Y2Ni2Br (yttrium nickel bromide) (space group No. 194) was studied in DFT (PBEsol), where its unit cell volume (Z = 2) equals 210.3 Å³ and its volume per atom equals 21.03 Å³. Within hybrid DFT (HSE06), MnRh2In intermetallic (space group No. 166) is found to have a unit cell volume (hexagonal axes) of 184.7 Å³ and a number of atoms in the cell of 12.